Computed values

Be₂ZrH₂ (P3̄m1); r²SCAN; V/N: 8 Å3/atom
chalcopyrite lithium gallium ditelluride; GGA-PBEsol; V/N: 29 Å3/atom